DFT results

Q: What does MACE-MPA-0 (machine-learned potential) give for monoclinic Hg₂Ge₂Sb₃P (space group C2)?
A: The cell volume per atom is 30 Å3/atom.

Task: estimate the r2SCAN meta-GGA result for orthorhombic sodium iodate (NaIO₃) (space group Pnma).
Answer: vibrational Helmholtz free energy at 50 K 59 meV/atom, vibrational Helmholtz free energy at 100 K 56 meV/atom, vibrational Helmholtz free energy at 200 K 43 meV/atom, vibrational Helmholtz free energy at 298 K 21 meV/atom, vibrational Helmholtz free energy at 600 K -83 meV/atom and vibrational Helmholtz free energy at 1000 K -277 meV/atom

Task: estimate the r2SCAN meta-GGA result for tetragonal Mg₄Au₅Ge (space group P4/mmm).
Answer: Fermi-level DOS projected onto Au 5d orbitals (per eV per Au atom) 0.054, Fermi-level DOS projected onto Ge 4s orbitals (per eV per Ge atom) 0.031 and Fermi-level DOS projected onto Ge 4p orbitals (per eV per Ge atom) 0.49

Task: estimate the r2SCAN + spin-orbit coupling result for p-type conduction in rhombohedral Sc₆TeO₁₂ (space group R3̄).
Answer: Seebeck coefficient (1e+18 cm⁻³ doping, 300 K) 769 μV K⁻¹, Seebeck coefficient (1e+19 cm⁻³ doping, 300 K) 571 μV K⁻¹, Seebeck coefficient (1e+20 cm⁻³ doping, 300 K) 375 μV K⁻¹ and Seebeck coefficient (1e+21 cm⁻³ doping, 300 K) 187 μV K⁻¹

Task: estimate the r2SCAN+rVV10 result for triclinic MnCu₄C₂S₂ (space group P1).
Answer: largest atom-resolved magnetic moment 4.11 Bohr magnetons, saturation magnetisation μ_0M_s 0.00 T, abs((N_↑ − N_↓)/(N_↑ + N_↓)) at E_F 3 % and energy of the lowest non-ferromagnetic order relative to the ferromagnetic state -192 meV per magnetic atom

Task: estimate the r2SCAN+D3(BJ) result for a Ga substitutional on Si (Ga_Si) in monoclinic Cu₂HgSiS₃Te (space group Cm) (substituted fraction x = 1/4) (remark: doubtful: it includes the strain energy of another functional's geometry).
Answer: substitutional energy -0.1 eV

Task: estimate the r2SCAN meta-GGA result for monoclinic Cu₂Zn₅ (space group C2/c).
Answer: hyperbolic bandwidth 0.00 eV and average interband contribution to Im(ε) in the 800–2500 nm range 9.3

Q: What does r2SCAN meta-GGA give for rhombohedral MgAu₂Zn₄ (space group R3̄m)?
A: The g(E_F) is 0.26 per eV per atom.

Task: estimate the HSEsol result for triclinic K₂V₄O₁₀(TeO₃) (space group P1).
Answer: calculated smallest direct band-gap energy E_g,dir 3.98 eV, ρ_calc 2.83 g/cm^3 and energy relative to competing phases 46 meV/atom

Task: estimate the r2SCAN meta-GGA result for monoclinic Y₂Ru₂Zn₃ (space group C2/m).
Answer: ω_p 3.29 eV, rms band velocity at the Fermi level 3.41 ×10⁵ m/s, ρλ 17.1 ×10⁻¹⁶ Ω m², min. plasma freq. 2.83 eV, maximum plasma frequency 3.50 eV and ρλ product along the best axis 15.4 ×10⁻¹⁶ Ω m²

Task: estimate the r2SCAN meta-GGA result for barylite-1O (BaBe₂Si₂O₇).
Answer: bandgap pressure coefficient α_P 81.9 meV/GPa, calculated ∂E_g/∂(ln V) -7.60 eV, calculated direct-gap volume deformation potential a_V -8.33 eV and bulk modulus of elasticity 92.8 GPa

Q: What does r2SCAN+rVV10 give for orthorhombic Ba₂ZnSbTe₅ (space group Cmc2₁)?
A: The average Bader volume of Ba is 28.4 Å3, the average Bader volume of Zn is 19.6 Å3, the average Bader volume of Sb is 26.1 Å3 and the average Bader volume of Te is 42.5 Å3.

Task: estimate the r2SCAN meta-GGA result for Cu4P3Se4 (space group P-1).
Answer: Cu–P nearest-neighbor distance 2.19 angstrom, P–P nearest-neighbor distance 2.19 angstrom, P–Se nearest-neighbor distance 2.24 angstrom and Cu–Se nearest-neighbor distance 2.37 angstrom

Task: estimate the r2SCAN+rVV10 result for orthorhombic Sr₄SbNTe (space group Cmcm).
Answer: energy above the convex hull 26 meV/atom, crystal binding energy relative to isolated atoms 3.95 eV per atom, ρ_calc 4.71 g/cm^3 and E_form (SOC) -1.390 eV per atom

Q: What does r2SCAN with HSE06 band edges give for interstitial H (Hᵢ) in monoclinic LiHo₃Ge₂O₈F₂ (space group C2/c) (at the allowed chemical potentials that minimize its formation energy)?
A: The formation energy at the VBM for charge state +1 is -2.52 eV, the formation energy at the VBM for charge state 0 is 2.56 eV and the formation energy at the VBM for charge state -1 is 5.84 eV.

Q: What does r2SCAN meta-GGA give for tetragonal Cs₂KMg₂F₇ (space group I4/mmm)?
A: The enthalpy of formation is -3.4 eV per atom.

Task: estimate the r2SCAN meta-GGA result for orthorhombic AlZr₆N₄ (space group Cmcm) (remark: metallic, and in good metals electrons carry most of the heat).
Answer: electronic heat conductivity λ_e at room temperature by the Wiedemann–Franz–Lorenz law 11 W/(m K), Pugh ratio (K/G) 1.67, longitudinal sound velocity 7.16 km s⁻¹, speed of sound (transverse waves) 4.13 km s⁻¹, average sound speed v_avg 4.59 km s⁻¹, Debye characteristic temperature 561 K and minimum lattice thermal conductivity κ_min 1.5 W/(m K)

Q: What does r2SCAN and r2SCAN+rVV10 give for orthorhombic ZrP₂S₆ (space group Fdd2) (remark: signs depend on the cell's orientation)?
A: The lattice-mediated part of the Pockels coefficient r23 is 2.48 pm/V, the lattice-mediated part of the Pockels coefficient r33 is -3.43 pm/V, the lattice-mediated part of the Pockels coefficient r42 is 2.15 pm/V, the lattice-mediated part of the Pockels coefficient r13 is 1.98 pm/V and the lattice-mediated part of the Pockels coefficient r51 is 0.59 pm/V.

Task: estimate the r2SCAN meta-GGA result for orthorhombic VMnGe (space group Pnma).
Answer: elastic constant C11 169 GPa, elastic constant C12 89.9 GPa, elastic constant C13 32.6 GPa, elastic constant C22 90.9 GPa, elastic constant C23 76.0 GPa and elastic constant C33 184 GPa

Q: What does GW (G0W0@r2SCAN) give for ottemannite Sn2S3 (space group Pnma)?
A: The calculated energy band gap is 1.5 eV.
In the lab, it shows a band gap of 1.1 eV.

Task: estimate the HSE06 hybrid DFT result for trigonal ZrNbC (space group P3m1) ((3,3) superlattice) (remark: doubtful: it includes the strain energy of another functional's geometry).
Answer: enthalpy of formation -0.6 eV per atom

Q: What does r2SCAN meta-GGA give for orthorhombic KSrF₃ (space group Pnma)?
A: The energy above the convex hull is 63 meV/atom, the crystal binding energy relative to isolated atoms is 4.71 eV per atom and the ρ_calc is 3.23 g/cm^3.

Q: What does r2SCAN+rVV10 with HSE06 band edges give for Cmc21 Bi2SiO5(100) on P-43m Cu3NbSe4(110)?
A: The valence-band offset (Bi₂SiO₅ minus Cu₃NbSe₄) is -1.72 eV.

Task: estimate the r2SCAN meta-GGA result for tetragonal FrBi₄F₁₃ (space group I4̄).
Answer: V_zz(Fr) -30.9 ×10²¹ V/m², Fr quadrupolar asymmetry parameter η_Q 0.00, V_zz(Bi) -36.7 ×10²¹ V/m², Bi quadrupolar asymmetry parameter η_Q 0.32, magnitude of e²qQ/h at the Bi site 374 MHz and highest ν_NQR(Bi) 61.9 MHz